Computed values

With SG4, we obtain for Ru5PtAl6 (C2/m, no. 12) a density of states within about 0.4 eV of the Fermi level of 0.633 states/eV per atom and an energy of mixing from RuAl and PtAl in the Pm-3m structure of -66.30 meV/atom.
With HSE12s, we obtain for Zr4AlC2Sb (P-6m2, no. 187) a density of states within about 0.4 eV of the Fermi level of 0.344 states/eV per atom.
With r²SCAN, we obtain for AgMnTiTe4 (Imma, no. 74) a density of states within about 0.4 eV of the Fermi level of 0.402 states/eV per atom and a largest spin moment on one atom of 4.152 μB.
With r²SCAN, we obtain for O-site F (FO) (next to 2 Ir) in pyrochlore iridate Y2Ir2O7 (1 out of 28) a density of states within about 0.4 eV of the Fermi level of 0.406 states/eV per atom.
Calculations on Sc3GeS2 (P-3m1, no. 164) with PBEsol yield a density of states within about 0.4 eV of the Fermi level of 0.474 states/eV per atom.
With HSE06, we obtain for a neutral vacant Pt site (VPt) in Pt2NiGa (P4/mmm, no. 123) (supercell of 32 atoms) a density of states within about 0.4 eV of the Fermi level of 0.525 states/eV per atom.
Calculations on In5AlN3P3 (P3m1, no. 156) ([0001], [1-100] shear strain component = +5.4%) with LDA yield a density of states within about 0.4 eV of the Fermi level of 0.067 states/eV per atom, an energy relative to the unstrained cell of 5.271 meV/atom and a shear stress of 1.656 GPa.
Calculations on CoMoSe4 (P2/c, no. 13) with BEEF-vdW yield a density of states within about 0.4 eV of the Fermi level of 0.632 states/eV per atom.